DFT results

Compound  Symmetry  Case  Functional  Result
Cu2TaNiTe4  Fmm2  (111) surface  r2SCAN+rVV10  surface energy 0.5 J/m^2
Bi4As3Se  Pm  -  r2SCAN+rVV10  reflectivity (450 nm) 79 %; reflectivity (550 nm) 76 %; reflectivity (633 nm) 75 %; reflectivity (650 nm) 75 %
MnO(OH) (manganese oxyhydroxide)  Pnma  -  r2SCAN+U  one-dimensional rms displacement of Mn atoms at 0 K 0.039 Å; one-dimensional rms displacement of O atoms at 0 K 0.055 Å; one-dimensional rms displacement of H atoms at 0 K 0.121 Å
Cu6FeGeS8  F-43m  -  r²SCAN  second-order elastic constant C11 109 GPa; second-order elastic constant C12 72.3 GPa; second-order elastic constant C44 37.8 GPa
CaLa2B10O19 (lanthanum calcium borate)  C2  at 600 K  r²SCAN  cubic anharmonic force as a percentage of the harmonic force at classical thermal displacements 16; four-phonon share of heat-carrying phonon scattering in per cent 14; 100 × κC/(κP + κC) 28
MgSO4  Pnma  interstitial H, in the growth that favours it most  r2SCAN with HSE06 band edges  energy of formation for net charge +1 with the electron chemical potential at the VBM -2.01 eV; energy of formation for net charge 0 with the electron chemical potential at the VBM 3.31 eV; energy of formation for net charge -1 with the electron chemical potential at the VBM 7.79 eV
CoAs2  P21/c  (100) surface, ending in As over Co  r²SCAN  WF 5.0 eV
RbTiSe2S  P-1  -  r2SCAN+rVV10  average Rb Bader charge 0.82 e; average Ti Bader charge 1.76 e; average Se Bader charge -0.76 e; average S Bader charge -1.06 e